| compound | space group | system | functional | remark | lowest empty surface level below the bottom of the conduction band [eV] | isotropic surface stress f (tensile positive) [N/m] |
|---|---|---|---|---|---|---|
| orthorhombic silver sulfate | Fddd, no. 70 | (001) slab, terminated by 2 O, with Ag₂S beneath | DFT-r2SCAN | - | 0.14 | 1.9 |
| monoclinic WCoCa₂O₆ | P2₁/c, no. 14 | (001) slab, terminated by half a plane of Ca₂O₂, with 2 O beneath | r2SCAN+U | - | 0.17 | 1.0 |
| triclinic copper pyrovanadate | P1̄, no. 2 | (010) slab, O-terminated, with O and Cu₂O beneath | DFT-r2SCAN | - | 0.19 | 1.0 |
| Ba3SiS5 | Pnma | (100) surface, ending in Ba over S and 2 S | r2SCAN+rVV10 | - | 0.52 | 0.7 |
| triclinic Na₂IrO₆H₆ | P1̄, no. 2 | (001) slab, OH-terminated, with Na beneath | r2SCAN+rVV10 | - | 0.36 | -0.2 |
| orthorhombic ZrCa₂S₄ | Pbam, no. 55 | (010) slab, S-terminated, with Ca beneath | DFT-r2SCAN | - | 0.22 | -0.3 |
| Li8PtO6 | R-3 | (2-1-13) surface, ending in Li over Li, Li and O | DFT-r2SCAN | - | 1.75 | 1.4 |
| α-Sr₂CuB₂O₆ | - | (101̄) slab, terminated by O (out of BO), with Sr, B (out of BO) and O beneath | DFT-r2SCAN | - | 0.94 | -0.2 |
| tetragonal CoSr₂Si₂O₇ | P4̄2₁m, no. 113 | (101) slab, terminated by O (out of 3 O), with Sr, 2 O (out of 3 O) and Si beneath | r2SCAN+U | - | 0.60 | 0.1 |
| ZnPt(CN)4 | P42/mcm | (102) surface, ending in CN over CN and ZnPt | DFT-r2SCAN | - | 0.17 | 0.5 |
| orthorhombic Nd₂NCl₃ | Pbcn, no. 60 | (110) slab, terminated by half a plane of Cl, with Cl beneath | DFT-r2SCAN | 4f levels left out | 0.11 | 0.3 |